{"formula": "Na₂PuHf₂Se₆", "sg": "C2/m, no. 12", "xc": "r2SCAN+rVV10", "density of states at the Fermi energy including spin-orbit interaction [per eV per atom]": 0.35}
{"formula": "Ag2Ga2GeO6", "sg": "C2/m", "case": "holes", "xc": "HSE06 + SOC", "S at carrier concentration 1e+18 cm⁻³ and T = 300 K [uV/K]": 638, "S at carrier concentration 1e+19 cm⁻³ and T = 300 K [uV/K]": 440, "S at carrier concentration 1e+20 cm⁻³ and T = 300 K [uV/K]": 245, "S at carrier concentration 1e+21 cm⁻³ and T = 300 K [uV/K]": 74}